Osmium on the zirconium site (Os$_{Zr}$) in a-Zr–O (33.3 at.% Zr and 66.7 at.% O) was studied in DFT-HSE06 (remark: this method missed its lab check; a learned potential made the glass), where its standard deviation over sites of the vertical charge transition level above the VBM, charge -1 to -2 equals 0.28 eV and its standard deviation over sites of the vertical charge transition level above the VBM, charge -2 to -1 equals 0.22 eV.
Magnesium on the aluminum site (Mg$_{Al}$) in a-Zr–Al–O (18.2 at.% Zr, 18.2 at.% Al and 63.6 at.% O) was studied in DFT-HSE06 (remark: this method missed its lab check; a learned potential made the glass), where its standard deviation over sites of the vertical charge transition level above the VBM, charge 0 to -1 equals 0.24 eV.
Carbon on the oxygen site (C$_{O}$) in a-La–Si–O (18.2 at.% La, 18.2 at.% Si and 63.6 at.% O) was studied in DFT-HSE06 (remark: this method missed its lab check; a learned potential made the glass), where its standard deviation over sites of the vertical charge transition level above the VBM, charge +2 to +1 equals 0.75 eV, its standard deviation over sites of the vertical charge transition level above the VBM, charge +1 to +2 equals 0.58 eV, its standard deviation over sites of the vertical charge transition level above the VBM, charge +1 to 0 equals 0.35 eV, its standard deviation over sites of the vertical charge transition level above the VBM, charge 0 to +1 equals 0.48 eV, its standard deviation over sites of the vertical charge transition level above the VBM, charge -1 to 0 equals 0.66 eV and its standard deviation over sites of the vertical charge transition level above the VBM, charge -1 to -2 equals 0.41 eV.
Thallium on the gallium site (Tl$_{Ga}$) in a-In–Ga–Zn–O (14.3 at.% In, 14.3 at.% Ga, 14.3 at.% Zn and 57.1 at.% O) was studied in DFT-HSE06 (remark: this method missed its lab check; a learned potential made the glass), where its standard deviation over sites of the vertical charge transition level above the VBM, charge +1 to 0 equals 0.14 eV, its standard deviation over sites of the vertical charge transition level above the VBM, charge -1 to 0 equals 0.28 eV and its standard deviation over sites of the vertical charge transition level above the VBM, charge -2 to -1 equals 0.30 eV.
A copper interstitial defect (Cu$_{i}$) in a-Sr–Ti–O (20 at.% Sr, 20 at.% Ti and 60 at.% O) was studied in DFT-HSE06 (remark: this method missed its lab check; a learned potential made the glass; only 2 of 6 sites gave a value), where its standard deviation over sites of the vertical charge transition level above the VBM, charge 0 to +1 equals 0.17 eV and its standard deviation over sites of the vertical charge transition level above the VBM, charge -1 to 0 equals 0.26 eV.
Within DFT-HSE06, silver on the silicon site (Ag$_{Si}$) in amorphous silicon-nitrogen (42.9 at.% Si and 57.1 at.% N) (remark: this method missed its lab check in oxides; a learned potential made the glass; only 3 of 6 sites gave a value) is found to have a standard deviation over sites of the vertical charge transition level above the VBM, charge -1 to 0 of 0.09 eV and a standard deviation over sites of the vertical charge transition level above the VBM, charge -2 to -1 of 0.04 eV.
Ytterbium on the aluminum site (Yb$_{Al}$) in a-Al–O (40 at.% Al and 60 at.% O) was studied in DFT-HSE06 (remark: this method missed its lab check; a learned potential made the glass), where its standard deviation over sites of the vertical charge transition level above the VBM, charge +1 to 0 equals 0.61 eV and its standard deviation over sites of the vertical charge transition level above the VBM, charge -1 to 0 equals 0.39 eV.
Within DFT-HSE06, cerium on the tungsten site (Ce$_{W}$) in a-W–O (25 at.% W and 75 at.% O) (remark: this method missed its lab check; a learned potential made the glass; only 3 of 6 sites gave a value) is found to have a standard deviation over sites of the vertical charge transition level above the VBM, charge -1 to -2 of 0.19 eV.